We ran r²SCAN+rVV10 on RbInO (C2/m) and found that its unit cell volume (12 atoms) is 292.4 Å³.
When La2SmAg (I4/mmm) is calculated with PBEsol (remark: not the ground state), the unit cell volume (16 atoms) is 478.2 Å³.
We ran r²SCAN+rVV10 on Ni$_2$Se$_3$ (R$\bar{3}$) and found that its unit cell volume (hexagonal axes) is 516.6 Å³ and its number of formula units Z is 6.
When HfSiC2 (P63mc) is calculated with PET-OMat-S (machine-learned potential), the unit cell volume is 106.9 Å³ and the number of formula units Z is 2.
When Ag$_2$Au$_6$Al (Immm) is calculated with r2SCAN, the unit cell volume is 308.5 Å³ and the number of formula units Z is 2.
When YFe$_4$Ga$_8$ (I4/mmm) is calculated with r2SCAN, the unit cell volume is 384.5 Å³ and the number of atoms in the cell is 26.
When Mn2P (P-62m) is calculated with PBE, the unit cell volume is 104.0 Å³ and the number of atoms in the cell is 9.
When brannerite-type cadmium metavanadate (C2/m) is calculated with PBEsol, the unit cell volume (Z = 2) is 212.0 Å³.
We ran MACE-MPA-0 (machine-learned potential) on rutile niobium(IV) oxide (P4$_2$/mnm) and found that its unit cell volume is 73.36 Å³, its number of formula units Z is 2 and its volume per atom is 12.23 Å³.
When Ga$_2$NP (R3m) is calculated with SevenNet-0 (machine-learned potential), the unit cell volume (hexagonal axes) is 200.9 Å³, the number of atoms in the cell is 12 and the volume per atom is 16.74 Å³.
We ran r2SCAN on Ba$_3$MoOSe$_4$ (P$\bar{1}$) and found that its unit cell volume is 2147 Å³ and its number of formula units Z is 8.
We ran r²SCAN+SOC on NbPt$_3$ (Pm$\bar{3}$m) and found that its unit cell volume is 62.66 Å³, its number of formula units Z is 1 and its volume per atom is 15.67 Å³.
We ran r2SCAN on UNi2In (Fm-3m) and found that its unit cell volume (Z = 4) is 264.9 Å³ and its volume per atom is 16.55 Å³.
We ran r2SCAN on wurtzite zinc monoselenide and found that its unit cell volume (4 atoms) is 91.08 Å³.
When ErHfC$_4$ (Pmmm) is calculated with PET-OMat-S (machine-learned potential), the unit cell volume (6 atoms) is 61.92 Å³.
We ran r2SCAN on Th$_4$CSe$_3$ (R$\bar{3}$m) and found that its unit cell volume (hexagonal axes) is 587.5 Å³ and its number of formula units Z is 3.
When GeSiO$_4$ (C2) is calculated with PBE, the unit cell volume (24 atoms) is 381.9 Å³.
We ran HSE06 on RbCoO$_2$ (Pna2$_1$) and found that its unit cell volume (Z = 4) is 267.0 Å³ and its volume per atom is 16.69 Å³.
We ran GAM on Bi$_2$TeO$_6$ (Cmce) and found that its unit cell volume is 508.5 Å³ and its number of formula units Z is 4.
We ran r2SCAN on LuRu$_3$Si$_2$ (P6/mmm) and found that its unit cell volume (6 atoms) is 94.08 Å³.
When Cd$_3$Hg$_2$STe$_4$ (R3m) is calculated with PBEsol, the unit cell volume (hexagonal axes) is 969.4 Å³ and the number of formula units Z is 3.
We ran r²SCAN+rVV10 on Sr3Bi2Br2 (P4/nmm) and found that its unit cell volume (14 atoms) is 486.4 Å³.
We ran CHGNet 0.3.0+D3(BJ) (machine-learned potential) on InGa$_3$As$_4$ (Pm) and found that its unit cell volume (8 atoms) is 192.3 Å³.
When strontium zirconium oxide (P4/mbm) is calculated with PBEsol, the unit cell volume is 137.9 Å³ and the number of atoms in the cell is 10.
When Ru$_2$CoNi (Pmm2) is calculated with PBEsol, the unit cell volume (4 atoms) is 47.88 Å³.
We ran PBEsol on Gd$_3$TiO (P$\bar{4}$m2) (remark: doubtful) and found that its unit cell volume (5 atoms) is 107.0 Å³.
We ran r2SCAN on Pt$_2$GeSn (Amm2) and found that its unit cell volume is 150.4 Å³ and its number of formula units Z is 2.
When Cr$_2$V$_3$S$_4$ (Cm) is calculated with r2SCAN, the unit cell volume is 287.6 Å³ and the number of atoms in the cell is 18.
When zincblende tin monocarbide is calculated with GAM, the unit cell volume (Z = 4) is 132.7 Å³ and the volume per atom is 16.59 Å³.
When TaNiCuAl (F-43m) is calculated with r2SCAN, the unit cell volume is 214.9 Å³, the number of atoms in the cell is 16 and the volume per atom is 13.43 Å³.
We ran r2SCAN on B20 PtAl (P213) and found that its unit cell volume is 116.0 Å³ and its number of atoms in the cell is 8.
We ran PBEsol on In$_3$GaAl$_2$As$_2$Sb$_4$ (P1) and found that its unit cell volume is 354.0 Å³ and its number of atoms in the cell is 12.